{"compound": "Ag1 Hg2 In1 Te4", "space_group": "I4̄2m", "system": "(001) surface plane", "method": "r²SCAN+rVV10", "surface ionization energy [eV]": 5.26}
{"compound": "SmFe3(BO3)4", "space_group": "R32", "system": "(10-11) surface, ending in O over O and Fe, from the bulk band edges", "method": "r²SCAN+U", "remark": "4f levels left out", "surface ionization energy [eV]": 7.46}
{"compound": "ZnSO₄·H₂O", "space_group": "C2/c", "system": "(010) surface plane, outermost layer a half layer of Zn, subsurface 2 O, from the bulk band edges", "method": "r2SCAN", "surface ionization energy [eV]": 8.27}
{"compound": "Ag1 Hg2 In1 S4", "space_group": "I4̄2m", "system": "(101) surface plane, outermost layer a half layer of Ag, subsurface S, from the bulk band edges", "method": "HSE06", "surface ionization energy [eV]": 6.29}
{"compound": "N3 Ta1 Ti1", "space_group": "Pnma", "system": "(100) surface plane", "method": "r2SCAN", "surface ionization energy [eV]": 6.05}
{"compound": "Ca1 O8 Zn7", "space_group": "P3m1", "system": "(112̄0) surface plane, outermost layer a half layer of Zn₄O₂, subsurface O, from the bulk band edges", "method": "r2SCAN", "surface ionization energy [eV]": 5.59}
{"compound": "Rb2PbO3", "space_group": "Pnma", "system": "(110) surface, 7.9 Å film", "method": "LDA", "surface ionization energy [eV]": 4.54}
{"compound": "HgP2", "space_group": "P43212", "system": "(001) surface, 9.8 Å film", "method": "HISS", "surface ionization energy [eV]": 5.31}
{"compound": "ordered Cd₀.₅Zn₀.₅O", "space_group": "Pna2₁", "system": "(100) surface plane, outermost layer CdZnO, subsurface O, from the bulk band edges", "method": "HSE06", "surface ionization energy [eV]": 6.57}
{"compound": "Cd2OSe", "space_group": "I-42d", "system": "(101) surface, ending in half a plane of Cd over Se, from the bulk band edges", "method": "r2SCAN", "surface ionization energy [eV]": 5.84}
{"compound": "Cd1 Mg1 Te4 Zn2", "space_group": "P3m1", "system": "(112̄0) surface plane, thickness t = 4.4 Å", "method": "PBEsol", "surface ionization energy [eV]": 5.73}
{"compound": "Ca2 Cl5 Cs3 I2", "space_group": "I4/mmm", "system": "(001) surface plane", "method": "r2SCAN", "surface ionization energy [eV]": 6.39}
{"compound": "SrCaMgAsSb", "space_group": "Cmc21", "system": "(100) surface, 4.5 Å film", "method": "HSE06", "surface ionization energy [eV]": 3.73}
{"compound": "Cd1 Hg1 S1 Se1", "space_group": "P3m1", "system": "(112̄0) surface plane, thickness t = 10.6 Å", "method": "BEEF-vdW", "surface ionization energy [eV]": 5.84}
{"compound": "Ag2S", "space_group": "Cmcm", "system": "(010) surface, ending in S over Ag, from the bulk band edges", "method": "HSE06", "surface ionization energy [eV]": 6.56}
{"compound": "Na2SnS3", "space_group": "C2/m", "system": "(10-1) surface", "method": "r²SCAN+rVV10", "surface ionization energy [eV]": 5.60}